Formula & Space group & Case & Theory & Remark & Result \\
\hline
Sr$_3$BiO$_3$Cl$_3$ & Pnma, No. 62 & at 300 K & r2SCAN & - & lattice contribution to the thermal conductivity parallel to a 1.2 W/m-K; lattice thermal conductivity along the b axis 1.3 W/m-K; c-axis lattice thermal conductivity 0.65 W/m-K \\
Sr$_2$FeO$_3$Br & P4/nmm, No. 129 & at 300 K & r²SCAN+U+rVV10 & - & lattice heat conductivity 4.0 W/m-K; phonon thermal conductivity of the isotopically pure crystal 4.0 W/m-K; polycrystalline lattice thermal conductivity (100 nm grain size) 3.1 W/m-K; phonon thermal diffusivity 1.9 mm²/s; isochoric volumetric heat capacity 2.14 MJ/(m³ K); heat-capacity-weighted anharmonic phonon linewidth as a percentage of frequency 2.7 \\
AlB2-type yttrium diboride & - & at 600 K & r2SCAN & metallic, and in good metals electrons carry most of the heat; by r2SCAN, their part is 50 W/(m K) at 300 K; the lattice part leaves out scattering by electrons, so may be too high & lattice heat conductivity 19 W/m-K; phonon thermal conductivity of the isotopically pure crystal 19 W/m-K; polycrystalline lattice thermal conductivity (100 nm grain size) 12 W/m-K; phonon thermal diffusivity 5.9 mm²/s; isochoric volumetric heat capacity 3.12 MJ/(m³ K); heat-capacity-weighted anharmonic phonon linewidth as a percentage of frequency 1.8 \\
Zn2OS & I-42d & at 300 K & r2SCAN & - & lattice heat conductivity 21 W/m-K; phonon thermal conductivity of the isotopically pure crystal 22 W/m-K; polycrystalline lattice thermal conductivity (100 nm grain size) 8.2 W/m-K; phonon thermal diffusivity 9.0 mm²/s; isochoric volumetric heat capacity 2.34 MJ/(m³ K); heat-capacity-weighted anharmonic phonon linewidth as a percentage of frequency 1.4 \\
SrMg2P2 & P-3m1 & at 300 K & r2SCAN & - & lattice contribution to the thermal conductivity parallel to a 8.0 W/m-K; lattice thermal conductivity along the b axis 8.0 W/m-K; c-axis lattice thermal conductivity 6.3 W/m-K \\
SrCaSi & Pnma, No. 62 & at 600 K & r2SCAN & - & lattice heat conductivity 1.3 W/m-K; phonon thermal conductivity of the isotopically pure crystal 1.3 W/m-K; polycrystalline lattice thermal conductivity (100 nm grain size) 1.0 W/m-K; phonon thermal diffusivity 0.93 mm²/s; isochoric volumetric heat capacity 1.35 MJ/(m³ K); heat-capacity-weighted anharmonic phonon linewidth as a percentage of frequency 3.8 \\
alpha-MgH2 & P42/mnm & at 300 K & r2SCAN & - & lattice contribution to the thermal conductivity parallel to a 33 W/m-K; lattice thermal conductivity along the b axis 33 W/m-K; c-axis lattice thermal conductivity 48 W/m-K \\
NaS2 & I-42d & at 300 K & r2SCAN & - & lattice contribution to the thermal conductivity parallel to a 0.68 W/m-K; lattice thermal conductivity along the b axis 0.68 W/m-K; c-axis lattice thermal conductivity 0.52 W/m-K \\
monoclinic SiP2O7 & P21/c & at 600 K & r2SCAN & - & lattice heat conductivity 4.7 W/m-K; phonon thermal conductivity of the isotopically pure crystal 4.7 W/m-K; polycrystalline lattice thermal conductivity (100 nm grain size) 4.2 W/m-K; phonon thermal diffusivity 1.5 mm²/s; isochoric volumetric heat capacity 3.14 MJ/(m³ K); heat-capacity-weighted anharmonic phonon linewidth as a percentage of frequency 2.3 \\
AgCdInS3 & Cm & at 300 K & r²SCAN+rVV10 & - & lattice heat conductivity 1.1 W/m-K; phonon thermal conductivity of the isotopically pure crystal 1.1 W/m-K; polycrystalline lattice thermal conductivity (100 nm grain size) 0.85 W/m-K; phonon thermal diffusivity 0.69 mm²/s; isochoric volumetric heat capacity 1.56 MJ/(m³ K); heat-capacity-weighted anharmonic phonon linewidth as a percentage of frequency 3.6 \\
Mg$_7$Si$_8$O$_{22}$(O$_2$) & C2/m, No. 12 & at 600 K & r2SCAN & - & lattice heat conductivity 2.7 W/m-K; phonon thermal conductivity of the isotopically pure crystal 2.7 W/m-K; polycrystalline lattice thermal conductivity (100 nm grain size) 2.6 W/m-K; phonon thermal diffusivity 0.88 mm²/s; isochoric volumetric heat capacity 3.10 MJ/(m³ K); heat-capacity-weighted anharmonic phonon linewidth as a percentage of frequency 4.3 \\
UP2S7 & Fddd & at 300 K & r²SCAN+rVV10 & - & lattice heat conductivity 1.5 W/m-K; phonon thermal conductivity of the isotopically pure crystal 1.5 W/m-K; polycrystalline lattice thermal conductivity (100 nm grain size) 0.87 W/m-K; phonon thermal diffusivity 1.1 mm²/s; isochoric volumetric heat capacity 1.37 MJ/(m³ K); heat-capacity-weighted anharmonic phonon linewidth as a percentage of frequency 1.5 \\